Calculated properties

Q: What does r²SCAN give for Ce5P4S (space group Immm)?
A: The 5d-projected local density of states at the Fermi level per eV per cerium atom is 0.30, the 4f-projected local density of states at the Fermi level per eV per cerium atom is 0.68, the 3p-projected local density of states at the Fermi level per eV per phosphorus atom is 0.041 and the 3p-projected local density of states at the Fermi level per eV per sulfur atom is 0.020.

Task: estimate the r²SCAN result for the 119Sn Mössbauer spectrum of Sr2In3Sn3 (space group Pmmm).
Answer: mean isomer shift δ with respect to CaSnO3 or SnO2 2.52 mm/s

Task: estimate the r²SCAN result for rhombohedral Sc4PdCu2Al (space group R-3m).
Answer: n(Al 3p) per atom summed over filled states 2.8 and centroid of the occupied Al 3p PDOS (EF = 0) -2.28 eV

Task: estimate the r²SCAN result for rhombohedral SrHfP2 (space group R3m).
Answer: Hf–P nearest-neighbor distance 2.66 Å and Sr–P nearest-neighbor distance 3.01 Å

Task: estimate the r²SCAN result for CaLaFe2Ge4 (space group P1).
Answer: ρ × λ (worst axis) 67.8 ×10⁻¹⁶ Ω m²

Task: estimate the HSE06 result for rhombohedral Ba3(AsO4)2 (space group R-3m) (remark: without LO-TO splitting).
Answer: highest phonon wavenumber at q = 0 (without LO–TO splitting) 858 1/cm

Task: estimate the HSE06 result for monoclinic BaPd2Sb2 (space group P21/m).
Answer: theoretical energy band gap 0.00 eV

Q: What does r²SCAN give for rhombohedral CaAu4As2 (space group R-3m)?
A: The C11 is 124 GPa, the C12 is 108 GPa, the C13 is 42.6 GPa, the C33 is 87.7 GPa, the C44 is 9.9 GPa and the C14 is -1.4 GPa.

Task: estimate the r²SCAN result for Sb substituting for Cu in CuInTe2 (space group I-42d) (1 in 8).
Answer: average nearest-neighbor distance at the 4-coordinate dopant site 3.018 Å and relative change in mean atomic volume 4.718 %

Q: What does r²SCAN give for Cu2MgO4 (space group I41/a)?
A: The energy above the convex hull is 12 meV atom⁻¹, the atomization energy per atom is 4.27 eV per atom and the D_calc is 5.33 g/cm³.

Q: What does r²SCAN give for tetragonal AgZn3 (space group I4/mmm) (in the PdZn3 lattice)?
A: The ρ0 × λ (∥ c) is 9.459 10⁻¹⁶ Ω m².

Q: What does r²SCAN give for orthorhombic LiCeSn2 (space group Cmcm)?
A: The 5d-projected local density of states at the Fermi level per eV per cerium atom is 0.43, the 4f-projected local density of states at the Fermi level per eV per cerium atom is 0.54, the 5s-projected local density of states at the Fermi level per eV per tin atom is 0.033 and the 5p-projected local density of states at the Fermi level per eV per tin atom is 0.22.